Computed values

crystal & space group & functional & calculated nonpolar reference bandgap [eV] \\
\hline
MnSiN₂ (manganese silicon nitride) & Pna2₁, #33 & r2SCAN & 1.37 \\
Ag₃PO₄ (silver phosphate) & Pmn2₁, #31 & r2SCAN & 0.98 \\
Zn₇V₃O₁₉SH₃ & P6₃mc, #186 & r2SCAN & 0.48 \\